[r²SCAN+rVV10] C12H12CuN12 (C2/c): total spin moment per formula unit = 0.00 μB
[r²SCAN] Zr4C3O (Pm-3m): total spin moment per formula unit = 0.00 μB
[r²SCAN] Sn2Ir3Ti2 (R3m): magnetic moment per formula unit = 1.00 μB
[r²SCAN] LiCdAs (P4/nmm): net magnetic moment = 0.00 μB/formula unit